Cd₄Te₂SeS (space group I4̄2m, No. 121), missing Se atom (VSe) by r²SCAN+rVV10 with HSE06 band edges (remark: further charges may be stable) -> transition level ε(2+/0) measured from the VBM 0.89 eV, transition level ε(2+/0) measured down from the CBM 0.48 eV
TlIn2SnBr5 (space group Cmc21) by r²SCAN+rVV10 -> EFG tensor eigenvalue Vzz for Tl -10.1 ×10²¹ V/m², η of the EFG at Tl 0.93, EFG tensor eigenvalue Vzz for Sn -1.17 ×10²¹ V/m², η of the EFG at Sn 0.77
Pd₄GaAl₃ (space group R3, No. 146), neutral Ga on the Pd site (GaPd) (13-fold site), calculated in a cell of 32 atoms by r2SCAN -> average DOS within approximately ±0.4 eV of the Fermi level 0.169 states/eV per atom
HgCdSe₂ (space group Pmn2₁, No. 31) by HSE06 + SOC -> ratio of electrical conductivity to relaxation time at room temperature without doping 2e-05 ×10¹⁸ per Ω m s, ratio of electrical conductivity to relaxation time at 600 K without doping 0.014 ×10¹⁸ per Ω m s, ratio of electrical conductivity to relaxation time at 900 K without doping 0.16 ×10¹⁸ per Ω m s
Ca₂Nb₂O₇ (space group Cc, No. 9) by r2SCAN -> net spin moment 0.00 μB/atom
P63/mmc C(0001) on Fm-3m PbTe(100) by r²SCAN+rVV10 (remark: this method failed a lab check: work of separation) -> separation work 0.273 J m⁻²
YFeGa (space group P4/nmm, No. 129) by MACE-MPA-0 (machine-learned potential) -> lowest ω_opt(Γ) (< 0 if imaginary) 11.06 cm-1
KYSiS₄ (space group P2₁, No. 4) by r2SCAN -> volume per atom 24.8 Å³ per atom
Tb₂SiO₄Se (space group Pbcm, No. 57) by r2SCAN -> hole eff. mass (b direction) 0.33 m_0, mh* along a 21 m_0, c-axis hole effective mass 35 m_0
CaPd₅In₂ (space group Immm, No. 71) by r2SCAN -> unscreened intraband plasma energy 4.09 eV, smallest principal Drude plasma energy ħω_p 3.12 eV, position of the lowest plasmon resonance 9.03 eV, plasmonic figure of merit −ε′/ε″ at 633 nm 0.35, fraction of incident sunlight absorbed by an opaque specimen 38 %, luminous transmittance of a 10 nm thick film 26 %
Ti2Mo (space group Cmcm) by MACE-MPA-0 (machine-learned potential) -> lowest ω_opt(Γ) (< 0 if imaginary) 103.6 cm-1
TiSn₄S₉Se (space group Cm, No. 8), 2D form, number of layers: 1 by r²SCAN+D3(BJ) -> cleavage energy Ecl 0.30 J m⁻²
γ-MoC by r²SCAN + SOC (remark: The undoped crystal's own electrons and holes change the coefficient by 10 μV/K or more up to 10²¹ per cm³ at 300 K, up to 10²¹ at 600 K and up to 10²¹ at 900 K, and the second set's often at heavier doping and lower temperature too. Those values hang on the overlap, and on giving electrons and holes the same relaxation time. r2SCAN can close a real gap. HSE06 gives these bands no gap) -> relaxation-time-normalized electrical conductivity of the undoped crystal parallel to the a axis at room temperature 380 ×10¹⁸ per Ω m s, relaxation-time-normalized electrical conductivity of the undoped crystal parallel to the a axis at 600 K 390 ×10¹⁸ per Ω m s, relaxation-time-normalized electrical conductivity of the undoped crystal parallel to the a axis at 900 K 390 ×10¹⁸ per Ω m s, intrinsic c-axis conductivity per unit relaxation time (σc/τ) at room temperature 280 ×10¹⁸ per Ω m s, intrinsic c-axis conductivity per unit relaxation time (σc/τ) at T = 600 K 280 ×10¹⁸ per Ω m s, intrinsic c-axis conductivity per unit relaxation time (σc/τ) at T = 900 K 290 ×10¹⁸ per Ω m s
Cmcm Pd3S(001) on P63mc AlN(11-20) by r²SCAN+rVV10 with HSE06 band edges (remark: this method failed a lab check: a barrier's change between two metals on one substrate) -> n-SBH 3.42 eV, p-SBH 2.23 eV
RbHIF₇ (space group P1̄, No. 2) by r2SCAN -> B/G 2.24, longitudinal sound velocity vL 2.66 km/s, transverse sound velocity 1.41 km/s, Debye sound velocity vD 1.58 km/s, characteristic Debye temperature Θ 190 K, minimum lattice thermal conductivity κ_min 0.50 W m-1 K-1
NbB₂(101̄1) on top of AgGaTe₂(110) by r²SCAN+rVV10 (remark: this method failed a lab check: work of separation) -> separation work 1.01 J m⁻²
Cs₃LaPu₂Se₆ (space group C2/m, No. 12) by r²SCAN+rVV10 -> m*_DOS (electrons) 18 m_0, effective conduction band density of states (300 K) 2e+21 cm⁻³, spacing of the two lowest conduction bands in the spin channel of the CBM 0.00 eV, hole DOS mass mdh 19 m_0, valence band effective density of states Nv at room temperature 2e+21 cm⁻³, energy separation to the next valence band of the same spin 0.00 eV
Dy3Ni7B2 (space group P63/mmc) by r2SCAN -> elastic stiffness constant C11 255 GPa, elastic stiffness constant C12 97.9 GPa, elastic stiffness constant C13 96.7 GPa, elastic stiffness constant C33 270 GPa, elastic stiffness constant C44 68.1 GPa
LaNiPuO₆ (space group P3̄1c, No. 163) by r²SCAN+U -> electron effective mass 39.00 m_0
FeNpTiO₆ (space group P4₂nm, No. 102) by r²SCAN+U -> formation energy -2.83 eV atom⁻¹
Cu₄Fe₂SiGeS₈ (space group Pm, No. 6) by PBEsol -> bulk modulus K 88 GPa
Ni₂V₂O₇ (space group P2₁/c, No. 14) by derived from the RPA on the spins' coupling (on r²SCAN+U's orbitals) (remark: too small to rank the orders) -> ΔE_RPA = E(FM) − E(lowest antiparallel order) 2.7 meV per magnetic atom
AgAuF5 (space group P-1) by r²SCAN and HSE06 -> largest ωLO among the polar modes 650 cm-1
Mg2CaI6 (space group C2/m) by DSH -> theoretical band gap 5.33 eV